At the r²SCAN level, the LaPt2/GaN (10-10) interface shows an interface energy per unit area of 0.77 J/m².
According to r²SCAN, the Pt2Ge/InAlP2 (001) interface has an interface energy per unit area of 0.416 J/m².
At the r²SCAN level, the NbAl3/ZnSe (110) interface shows an interface energy per unit area of 0.95 J/m².
According to r²SCAN, Au on Ga2AsSb(110) has an interface energy per unit area of 0.39 J/m².